At the r2SCAN meta-GGA level, VNiIrGa [I-4m2, tetragonal] shows a perceptual lightness L* of 79, a CIE 1976 a* coordinate of -2, a CIELAB b* of -2 and a C*_ab of 3.
At the r2SCAN+U level, YRhNpO6 [P-31c, trigonal] shows a V/N of 13.3 Å³/atom.
At the r2SCAN meta-GGA level, B34Co40Fe26 glass (remark: a learned potential made the glass) shows a volumetric mass density of 7.57 g/cm^3.
At the rev-vdW-DF2 level, ZnHgS2 [P21/m, monoclinic] shows a V/N of 23.6 Å³/atom.
At the vdW-DF-cx level, Cd2ZnS2Te [P3m1, trigonal] (remark: doubtful: it includes the strain energy of another functional's geometry) shows an E_f of -0.58 eV/atom.
At the r2SCAN meta-GGA level, Y2Os2Ge2B [C2/m] shows an interband ε_2 at 3 eV of 14 and an interband ε_2 at 5 eV of 9.8.
According to HSE06 hybrid DFT, Mg4CdHgS6 [P2/m] has a calculated smallest direct gap of 2.049 eV and a directional harmonic mean hole mass ⟨1/m_h*⟩⁻¹ of 0.600 m_e.
According to rMS-RPBEl, Sc4AgZn [P4/mmm, tetragonal] has a mean density of states in a window of roughly ±0.2 eV centred on E_F of 1.490 states/eV per atom.